{"compound": "Nd3Si2O8Cl", "space_group": "Pnma", "method": "r2SCAN shifted to the HSE06 gap", "n(0)": 1.81, "high-frequency dielectric constant ε_∞": 3.27, "index of refraction n for 589 nm light": 1.83, "Δn(λ → ∞)": 0.012, "birefringence Δn at 589 nm": 0.012, "Abbe number V_d": 54}